compound; symmetry; functional; result
intermetallic Sc2HfCo3; P4/mmm, No. 123; r²SCAN; "modulus of the Sc atomic spin moment with SO coupling 0.34 μ_B; modulus of the Hf atomic spin moment with SO coupling 0.26 μ_B; modulus of the Co atomic spin moment with SO coupling 1.19 μ_B; total spin moment M_spin with spin–orbit coupling (SOC) 1.32 μB per formula unit"
RbCa2PuCl8; P2/m; r²SCAN+U; "modulus of the Pu atomic spin moment with SO coupling 4.56 μ_B; total spin moment M_spin with spin–orbit coupling (SOC) 4.86 μB per formula unit"
potassium manganese plutonium chloride (KMnPuCl6); P-31c, No. 163; r²SCAN+U+rVV10; "modulus of the Mn atomic spin moment with SO coupling 4.49 μ_B; modulus of the Pu atomic spin moment with SO coupling 4.54 μ_B"
Tl2NpGeSe4; P2/m, No. 10; r²SCAN+rVV10; modulus of the Np atomic spin moment with SO coupling 2.92 μ_B
CuHgUI6; C2; r²SCAN+rVV10; modulus of the U atomic spin moment with SO coupling 2.34 μ_B
lithium lanthanum neptunium telluride (Li2LaNpTe4); P2/m, No. 10; r²SCAN+rVV10; modulus of the Np atomic spin moment with SO coupling 3.69 μ_B
lithium lead cobalt oxide (Li4PbCoO6); C2, No. 5; r²SCAN+U; modulus of the Co atomic spin moment with SO coupling 1.06 μ_B
thallium vanadium bromide (Tl2V3Br8); C2/m, No. 12; r²SCAN+U+rVV10; "modulus of the V atomic spin moment with SO coupling 2.57 μ_B; total spin moment M_spin with spin–orbit coupling (SOC) 3.00 μB per formula unit"